r²SCAN run on SnWO4 [C2/c] finished: unit cell volume = 356.9 Å³, number of formula units Z = 4
PBEsol run on orthorhombic perovskite BTO finished: unit cell volume = 126.8 Å³, number of atoms in the cell = 10